Computed values

Crystal, Symmetry, Theory, Result
Y3VO6, "Cmc2_1, No. 36", HSE06 hybrid DFT, cell volume V 533.6 Å³; number of atoms in the cell 40
Zr2CoNi, "P2_1/m, No. 11", HISS, cell volume V 127.9 Å³; number of formula units Z 2